DFT results

PBE run on SnWO5 (space group Pmc21) finished: unit cell volume = 253.6 Å³, number of atoms in the cell = 14
r2SCAN run on trigonal Zr2PdAu3Al2 (space group P3m1) finished: unit cell volume (8 atoms) = 144.9 Å³
WC run on copper finished: unit cell volume = 44.98 Å³, number of atoms in the cell = 4, volume per atom = 11.24 Å³
r2SCAN run on monoclinic K2Na2IrO4 (space group P21/c) finished: unit cell volume (Z = 4) = 570.2 Å³, volume per atom = 15.84 Å³
r2SCAN run on cubic CrRuRhGe (space group F-43m) finished: unit cell volume (Z = 4) = 216.6 Å³
PET-MAD-S 1.6 (machine-learned potential) run on orthorhombic GeSnO4 (space group Cmmm) finished: unit cell volume = 128.2 Å³, number of formula units Z = 2
SevenNet-0 (machine-learned potential) run on rhombohedral GdCuF6 (space group R-3m) finished: unit cell volume (hexagonal axes, Z = 3) = 274.1 Å³
PET-MAD-S 1.6 (machine-learned potential) run on trigonal LaCoPoO6 (space group P312) finished: unit cell volume = 122.5 Å³, number of atoms in the cell = 9
SevenNet-0 (machine-learned potential) run on A15 V3Pt (space group Pm-3n) finished: unit cell volume = 111.9 Å³, number of atoms in the cell = 8
PBEsol run on orthorhombic In3Al3AsSb5 (space group Pmm2) finished: unit cell volume (12 atoms) = 367.1 Å³
r²SCAN+rVV10 run on Ca6Ni3PdRh2 (space group Immm) finished: unit cell volume (24 atoms) = 469.6 Å³
PET-MAD-S 1.6+D3(BJ) (machine-learned potential) run on tetragonal CsBrF (space group I4/mmm) finished: unit cell volume = 364.9 Å³, number of atoms in the cell = 12
PBEsol run on monoclinic Ti4Ga2Sn5Ge (space group Cm) finished: unit cell volume = 446.9 Å³, number of formula units Z = 2, volume per atom = 18.62 Å³
PBEsol run on monoclinic YLu3Sc4In2N10 (space group C2) finished: unit cell volume = 495.0 Å³, number of atoms in the cell = 40
r2SCAN run on monoclinic tripotassium hexacyanoferrate (space group P21/c) finished: unit cell volume = 1162 Å³, number of atoms in the cell = 64
HSE06 run on tetragonal HfPdCu (space group I4mm) finished: unit cell volume (6 atoms) = 96.62 Å³
HSE06 run on tetragonal Ti3HfCu2 (space group P4/mmm) finished: unit cell volume = 98.31 Å³, number of formula units Z = 1
MACE-MPA-0 (machine-learned potential) run on rhombohedral LaNi2BO6 (space group R32) (remark: doubtful: it relaxed to a cell whose proportions differ from the given one's by over 8%) finished: unit cell volume (hexagonal axes) = 331.5 Å³, number of atoms in the cell = 30, volume per atom = 11.05 Å³
r2SCAN run on cubic trigermanium tetranitride (space group I-43d) finished: unit cell volume (28 atoms) = 316.1 Å³, volume per atom = 11.29 Å³
HSE06 run on La2Sc2Si2N (space group I4/mmm) finished: unit cell volume (Z = 2) = 304.8 Å³, volume per atom = 21.77 Å³
PBE run on TlAlPAs (space group P3m1) finished: unit cell volume (Z = 1) = 104.6 Å³, volume per atom = 26.14 Å³
r2SCAN run on SnNb3O6 (space group P63) finished: unit cell volume = 280.8 Å³, number of atoms in the cell = 20, volume per atom = 14.04 Å³
r²SCAN+rVV10 run on orthorhombic NbWTe4 (space group Pmn21) finished: unit cell volume = 313.6 Å³, number of formula units Z = 2
r2SCAN run on rhombohedral PbSnSe2 (space group R-3m) finished: unit cell volume (hexagonal axes) = 338.6 Å³, number of atoms in the cell = 12
PBEsol run on trigonal YInGa2O6 (space group P-3m1) finished: unit cell volume (Z = 1) = 119.3 Å³, volume per atom = 11.93 Å³
LDA run on cubic MgCdNi4O8 (space group F-43m) finished: unit cell volume = 558.2 Å³, number of formula units Z = 4
SevenNet-0 (machine-learned potential) run on tetragonal CaIrPtGe2 (space group P4/nmm) finished: unit cell volume (Z = 2) = 187.9 Å³
HSE06 run on tetragonal AgIn2SbTe2 (space group I-4m2) finished: unit cell volume = 414.0 Å³, number of formula units Z = 2
r2SCAN run on tetragonal Zr2ZnSb3 (space group P-4m2) finished: unit cell volume (6 atoms) = 135.5 Å³
PBEsol run on tetragonal LaN2 (space group I4/mmm) finished: unit cell volume = 84.08 Å³, number of formula units Z = 2
SevenNet-0+D3(BJ) (machine-learned potential) run on Bi5SbTe6 (space group P3m1) finished: unit cell volume (12 atoms) = 398.7 Å³
r2SCAN run on TaPd9Sn2 (space group P4/mmm) finished: unit cell volume = 189.0 Å³, number of formula units Z = 1